{"formula": "HgMoO4", "sg": "C2/c", "xc": "MACE-MPA-0 (machine-learned potential)", "cell volume V [Å³]": 359.6, "number of formula units Z": 4, "volume per atom [Å³]": 14.98}
{"formula": "stibnite-type BiSbSe3", "xc": "r2SCAN+rVV10", "cell volume V [Å³]": 559.8, "number of formula units Z": 4, "volume per atom [Å³]": 27.99}
{"formula": "LiLa2AsO6", "sg": "R-3", "xc": "DFT (r2SCAN)", "unit cell volume (hexagonal axes) [Å³]": 342.6, "number of formula units Z": 3}
{"formula": "Ag1 Ba1 Cu1 O4", "sg": "C2/m", "xc": "DFT (r2SCAN)", "conventional cell volume [Å³]": 229.6, "number of formula units Z": 2, "volume per atom [Å³]": 16.40}